Computed values

C10H14Cl2N10O in P2/c by r²SCAN+rVV10 → electron band mass 5.40 m_0
CuTb2LiO2Se2 in P-4m2, no. 115 by r2SCAN → electron band mass 0.47 m_0